DFT-r2SCAN run on Th2Pb2C (P-3m1) finished: unit cell volume (Z = 1) = 131.8 Å³
r2SCAN+SOC run on tetragonal CaAu2Si2 (#139) finished: unit cell volume (Z = 2) = 187.3 Å³, volume per atom = 18.73 Å³
SevenNet-l3i5 (machine-learned potential) run on cubic ZnAg2Ge (#225) finished: unit cell volume = 284.1 Å³, number of atoms in the cell = 16
r2SCAN+D3(BJ) run on monoclinic Al2InGaSe2S2 (#8) finished: unit cell volume = 390.1 Å³, number of formula units Z = 2